Simulation summary

1. NaIrPtB2 (Fdd2): PBE cell volume V 584.8 Å³, number of formula units Z 8
2. Sn2Se5 (P1): r2SCAN+rVV10 volume of the unit cell (7 atoms) 186.5 Å³
3. Cu4SSe (Amm2): r2SCAN unit-cell volume 204.5 Å³, number of atoms in the cell 12
4. CsYBeSe3 (Cmcm): r2SCAN volume of the unit cell (Z = 4) 705.1 Å³